DFT results

Q: What does r2SCAN+rVV10 give for monoclinic Hf5Sn2Te3Se9 (Cm)?
A: The unit cell volume (Z = 2) is 1062 Å³ and the volume per atom is 27.94 Å³.